First-principles data

AlN3Sc4 in Cmcm, No. 63 was studied in DFT-r2SCAN, where its cell volume V (32 atoms) equals 431.4 Å³. La2AlFeO6 in P4/mmm was studied in PET-OMat-S (machine-learned potential), where its unit cell volume equals 112.5 Å³ and its number of formula units Z equals 1. Within DFT (LDA), GaIn5N6 in Cm, No. 8 is found to have a unit cell volume of 351.2 Å³ and a number of atoms in the cell of 24. Within MACE-MPA-0 (machine-learned potential), TaNbO5 in Imma is found to have a unit-cell volume (28 atoms) of 401.4 Å³. AlAsP2Sb2 in P3m1, No. 156 was studied in DFT-PBE, where its volume of the unit cell equals 183.7 Å³ and its number of atoms in the cell equals 6. Cs3Np2ScSe6 in C2/m, No. 12 was studied in r2SCAN+rVV10, where its unit cell volume equals 773.3 Å³ and its number of formula units Z equals 2. CaLaMg2 in Immm, No. 71 was studied in PET-OMAD-S (machine-learned potential), where its conventional cell volume equals 240.7 Å³, its number of formula units Z equals 2 and its volume per atom equals 30.08 Å³. Within DFT-r2SCAN, Ba7Be2O6Te3 in R-3m, No. 166 is found to have a volume of the unit cell (hexagonal axes) of 1504 Å³ and a number of atoms in the cell of 54. In3Pd2Sc in Pmc21, No. 26 was studied in DFT-r2SCAN, where its unit-cell volume (Z = 2) equals 239.4 Å³. ordered Zn0.5Hg0.5Se in Cm, No. 8 was studied in DFT-r2SCAN, where its unit cell volume equals 415.3 Å³ and its number of atoms in the cell equals 16. ζ-C3Nb4 was studied in PET-OMat-S (machine-learned potential), where its conventional cell volume (hexagonal axes, Z = 3) equals 266.4 Å³ and its volume per atom equals 12.69 Å³. Within r2SCAN+rVV10, K2PuTe6Th2 in C2/m, No. 12 is found to have a volume of the conventional unit cell (Z = 2) of 873.4 Å³. layered antiperovskite Br3Li7O2 was studied in DFT-r2SCAN, where its volume of the unit cell (24 atoms) equals 331.5 Å³. ferroelectric orthorhombic O2Zr was studied in DFT-r2SCAN, where its conventional cell volume (12 atoms) equals 136.8 Å³. Within DFT-r2SCAN, Na2Sb4O7 in C2/c is found to have a unit cell volume (Z = 4) of 953.2 Å³. ordered CdS0.5Se0.5 in R3m, No. 160 was studied in PET-MAD-S 1.6 (machine-learned potential), where its cell volume (hexagonal axes) equals 324.5 Å³ and its number of atoms in the cell equals 12. Cd4STe3 in Pmm2, No. 25 was studied in DFT-r2SCAN, where its unit cell volume equals 260.3 Å³, its number of formula units Z equals 1 and its volume per atom equals 32.53 Å³. Within MACE-MPA-0 (machine-learned potential), rocksalt CHf in Fm-3m, No. 225 is found to have a cell volume (Z = 4) of 100.6 Å³ and a volume per atom of 12.57 Å³. Mo3N in P-6m2, No. 187 was studied in r2SCAN+SOC, where its unit-cell volume equals 52.22 Å³ and its number of atoms in the cell equals 4. Within DFT-r2SCAN, In3Ga3P2Sb3As in P1 is found to have a cell volume V (12 atoms) of 331.7 Å³ and a volume per atom of 27.64 Å³. PdPt in P-3m1, No. 164 was studied in DFT-PBE, where its volume of the unit cell equals 62.10 Å³ and its number of atoms in the cell equals 4. Within DFT-HSE06, Au2SnY in I4/mmm, No. 139 is found to have a volume of the conventional unit cell (8 atoms) of 170.9 Å³ and a volume per atom of 21.37 Å³. O2Ti(B) in C2/m, No. 12 was studied in DFT (LDA), where its unit-cell volume equals 276.1 Å³, its number of atoms in the cell equals 24 and its volume per atom equals 11.51 Å³. Within PET-OMat-S (machine-learned potential), Li2ZnGeSe4 in I-42m is found to have a volume of the unit cell (Z = 2) of 379.1 Å³.